First-principles data

r2SCAN+U predicts that cobalt(II) orthovanadate [No. 36] has a vibrational free energy at 50 K of 70 meV per atom, a vibrational free energy at 100 K of 69 meV per atom, a vibrational free energy at 200 K of 61 meV per atom, a vibrational free energy at 298 K of 46 meV per atom, a vibrational free energy at 600 K of -36 meV per atom and a vibrational free energy at 1000 K of -200 meV per atom. r²SCAN predicts that Nd3Si2O8Cl [No. 15] has a vibrational free energy at 50 K of 73 meV per atom, a vibrational free energy at 100 K of 72 meV per atom, a vibrational free energy at 200 K of 61 meV per atom, a vibrational free energy at 298 K of 44 meV per atom, a vibrational free energy at 600 K of -45 meV per atom and a vibrational free energy at 1000 K of -215 meV per atom. r²SCAN gives Mg2Co3CrS8 [No. 166] a vibrational free energy at 50 K of 50 meV per atom, a vibrational free energy at 100 K of 49 meV per atom, a vibrational free energy at 200 K of 39 meV per atom, a vibrational free energy at 298 K of 21 meV per atom, a vibrational free energy at 600 K of -76 meV per atom and a vibrational free energy at 1000 K of -262 meV per atom. r²SCAN gives K2MgRuH6 [No. 164] a vibrational free energy at 50 K of 125 meV per atom, a vibrational free energy at 100 K of 123 meV per atom, a vibrational free energy at 200 K of 114 meV per atom, a vibrational free energy at 298 K of 99 meV per atom, a vibrational free energy at 600 K of 27 meV per atom and a vibrational free energy at 1000 K of -113 meV per atom. r2SCAN+rVV10 gives Rb2Ge2S5 [No. 15] a vibrational free energy at 50 K of 34 meV per atom, a vibrational free energy at 100 K of 29 meV per atom, a vibrational free energy at 200 K of 6 meV per atom, a vibrational free energy at 298 K of -26 meV per atom, a vibrational free energy at 600 K of -167 meV per atom and a vibrational free energy at 1000 K of -412 meV per atom. r²SCAN gives rock-salt yttrium(III) phosphide [No. 225] a vibrational free energy at 50 K of 38 meV per atom, a vibrational free energy at 100 K of 36 meV per atom, a vibrational free energy at 200 K of 21 meV per atom, a vibrational free energy at 298 K of -3 meV per atom, a vibrational free energy at 600 K of -120 meV per atom and a vibrational free energy at 1000 K of -334 meV per atom. r²SCAN gives magnesium metavanadate [No. 38] a vibrational free energy at 50 K of 78 meV per atom, a vibrational free energy at 100 K of 76 meV per atom, a vibrational free energy at 200 K of 67 meV per atom, a vibrational free energy at 298 K of 51 meV per atom, a vibrational free energy at 600 K of -31 meV per atom and a vibrational free energy at 1000 K of -194 meV per atom. r²SCAN gives TiMnRhGe [No. 216] a vibrational free energy at 50 K of 40 meV per atom, a vibrational free energy at 100 K of 39 meV per atom, a vibrational free energy at 200 K of 26 meV per atom, a vibrational free energy at 298 K of 4 meV per atom, a vibrational free energy at 600 K of -106 meV per atom and a vibrational free energy at 1000 K of -311 meV per atom. r²SCAN predicts that LiSr3RuO6 [No. 167] has a vibrational free energy at 50 K of 55 meV per atom, a vibrational free energy at 100 K of 53 meV per atom, a vibrational free energy at 200 K of 42 meV per atom, a vibrational free energy at 298 K of 23 meV per atom, a vibrational free energy at 600 K of -75 meV per atom and a vibrational free energy at 1000 K of -261 meV per atom. r2SCAN+rVV10 predicts that Pd(AsF6)2 [No. 2] has a vibrational free energy at 50 K of 63 meV per atom, a vibrational free energy at 100 K of 61 meV per atom, a vibrational free energy at 200 K of 50 meV per atom, a vibrational free energy at 298 K of 30 meV per atom, a vibrational free energy at 600 K of -64 meV per atom and a vibrational free energy at 1000 K of -246 meV per atom. r2SCAN+rVV10 predicts that ReO2Cl3 [No. 58] has a vibrational free energy at 50 K of 53 meV per atom, a vibrational free energy at 100 K of 48 meV per atom, a vibrational free energy at 200 K of 31 meV per atom, a vibrational free energy at 298 K of 4 meV per atom, a vibrational free energy at 600 K of -116 meV per atom and a vibrational free energy at 1000 K of -331 meV per atom. r²SCAN predicts that Ca6ZrO8 [No. 225] has a vibrational free energy at 50 K of 58 meV per atom, a vibrational free energy at 100 K of 57 meV per atom, a vibrational free energy at 200 K of 48 meV per atom, a vibrational free energy at 298 K of 32 meV per atom, a vibrational free energy at 600 K of -56 meV per atom and a vibrational free energy at 1000 K of -229 meV per atom.